DFT results

- Sr2PdZn6 (P-3m1): r2SCAN bulk elastic modulus 54 GPa
- FeIr (I41/amd): r2SCAN density of states at the Fermi level 0.69 per eV per atom
- Sc3BiPO (P21/m): r2SCAN 3d orbital population per Sc atom (occupied states) 1.7, centre of gravity of the occupied Sc 3d states with respect to the Fermi energy -3.20 eV, 6s orbital population per Bi atom (occupied states) 1.7, centre of gravity of the occupied Bi 6s states with respect to the Fermi energy -11.29 eV, 6p orbital population per Bi atom (occupied states) 4.1, centre of gravity of the occupied Bi 6p states with respect to the Fermi energy -2.68 eV
- SmMoMnGe2 (102) (P4/nmm): r2SCAN surface energy 1.35 J/m²
- CaZn2(PO4)2 (P-1), holes: r2SCAN+SOC (remark: The holes are so heavy that they may hop rather than move in bands, which the calculation assumes) largest ratio of power factor to scattering time at room temperature 7.3 ×10¹⁰ W/(m K² s), largest ratio of power factor to scattering time at 600 K 7.0 ×10¹⁰ W/(m K² s), largest ratio of power factor to scattering time at 900 K 7.9 ×10¹⁰ W/(m K² s)
- Ti2CrIr5 (Pbam): r2SCAN magnetisation μ0M 0.31 T, P(EF) 20 %
- K2Bi(IO3)5 (Aem2): r2SCAN B/G ratio 1.80, longitudinal sound velocity 3.37 km s⁻¹, shear wave velocity 1.90 km s⁻¹, average acoustic velocity 2.12 km s⁻¹, Debye temp. 245 K, theoretical minimum κL 0.60 W/(m K)
- Nb3AuZn (P213): r2SCAN interband ε2 at 3 eV 19, interband ε2 at 5 eV 7.9
- Ti4Co2Pd3Sn4 (P42/nmc): r2SCAN modulus of elasticity in shear 59 GPa, Young's modulus (Y) 154 GPa
- Hf3Pd4Bi2Sb2 (I-42m), at a temperature of 300 K: r2SCAN median heat-carrier MFP 100 nm, median vg (heat carriers) 1.9 km s⁻¹, median lifetime of heat-carrying phonons 49 ps
- TiWB (Cmcm): PBEsol lowest optical phonon frequency at Γ (imaginary shown as negative) 148.4 cm⁻¹, electron-phonon coupling constant λ 0.287, electron MFP at room temperature 9.913 nm
- SiSe2 (P21/c), interstitial Si: r2SCAN+rVV10 with HSE06 band edges E(+2/+1) - E_VBM 1.04 eV, E_CBM - E(+2/+1) 2.21 eV, E(+1/0) - E_VBM 1.08 eV, E_CBM - E(+1/0) 2.16 eV, E(0/-1) - E_VBM 2.51 eV, E_CBM - E(0/-1) 0.74 eV
- Ba6SnNb4O18 (R-3m), substitutional La on the Ba site, 6c lattice site at (0, 0, 0.09) in reduced coordinates: r2SCAN with HSE06 band edges (remark: further charges may be stable) ZPL energy for hole capture by the 0 charge state 3.99 eV, structural relaxation energy after a defect of charge 0 captures a hole 0.84 eV, mean phonon energy of the q → q + 1 hole-capture transition with q = 0 79 meV, S (Huang–Rhys, lower bound) for h⁺ capture at q = 0 10.5, classical energy barrier for hole capture by multiphonon emission at charge 0 2.98 eV, peak emission energy Eem for hole capture at charge 0 (if radiative) 3.16 eV
- InSnMoO6 (P42nm): r2SCAN+U bulk elastic modulus 212 GPa
- Hf2PS2 (R-3m): rVV10 elastic tensor component C33 61.79 GPa, elastic tensor component C44 15.25 GPa, Poisson's ratio (Voigt–Reuss–Hill average) 0.256
- Cs2KMoCl6 (Fm-3m): HSE06 average volume per atom 32.5 Å3/atom
- InAlN (12.5% In)/GaN heterojunction on ZnO(0001): HSE06+SOC CBO (GaN relative to In0.125Al0.875N) -0.699 eV, calculated band gap of In0.125Al0.875N 4.15 eV, calculated band gap of GaN 3.04 eV
- Hf5Ga3B (P63/mcm): r2SCAN Fermi-level density of states g(EF) in the presence of SOC 0.53 per eV per atom
- Mg8Ag2In (Imm2): r2SCAN worst-axis ρ0λ 18.1 ×10⁻¹⁶ Ω m²
- Zr8Si (I4/mmm): r2SCAN interband ε2 at 3 eV 16, interband ε2 at 5 eV 8.7
- Mg4Zn3O7 (R3m), (11-20) plane strained biaxially by -4.5%, remaining dimensions unchanged: rigid-ion Morse (force field) E(ε) − E(0) 58.23 meV atom⁻¹, half-trace of the in-plane stress tensor (compression negative) -25.06 GPa
- BaHfS3 (P4/mbm): r2SCAN E above hull 11 meV atom⁻¹, E_coh per atom 5.58 eV/atom, crystallographic density Dx 5.54 g/cm3, formation energy per atom including spin-orbit coupling -2.127 eV/atom
- monoclinic WO3 (P21/c), interstitial H, in the growth that favours it most: r2SCAN with HSE06 band edges formation energy at the VBM for charge state +1 -2.46 eV, formation energy at the VBM for charge state 0 0.44 eV, formation energy at the VBM for charge state -1 3.79 eV
- PdTiSe4 (P2/m): r2SCAN+rVV10 bulk elastic modulus 35 GPa